Ni50W20B30 glass | r2SCAN (remark: a learned potential made the glass; not converged) | Seebeck coefficient α (T = 300 K) 2.3 μV/K
amorphous Zr65W14Cu12Si9 | r2SCAN (remark: a learned potential made the glass; not converged) | Seebeck coefficient α (T = 300 K) 1.4 μV/K
amorphous Ni55Al14B11N20 | r2SCAN (remark: a learned potential made the glass; not converged) | Seebeck coefficient α (T = 300 K) 4.4 μV/K
amorphous Zr53B25Nb22 | r2SCAN (remark: a learned potential made the glass; not converged) | Seebeck coefficient α (T = 300 K) 2.6 μV/K